Computed values

Within DFT (r2SCAN), BaCo8P4 in I4/m is found to have a logarithmic derivative of the magnetic moment with respect to volume of 3.80 and a bulk modulus B of 150 GPa.

Fe3CuSb12 in R-3 was studied in DFT (r2SCAN), where its logarithmic derivative of the magnetic moment with respect to volume equals 4.27 and its bulk modulus B equals 79.7 GPa.

Within DFT (r2SCAN), YSc12In3 in P4/mmm is found to have a logarithmic derivative of the magnetic moment with respect to volume of 0.06 and a bulk modulus B of 59.7 GPa.

NiGa2S4 in C2 was studied in DFT (r2SCAN), where its logarithmic derivative of the magnetic moment with respect to volume equals 0.17 and its bulk modulus B equals 51.3 GPa.